Calculated properties

[r²SCAN] cubic NiRh5Se8 [F-43m]: Ni 3d partial density of states at the Fermi level per eV per Ni atom = 0.87, Rh 4d partial density of states at the Fermi level per eV per Rh atom = 0.78, Se 4p partial density of states at the Fermi level per eV per Se atom = 0.40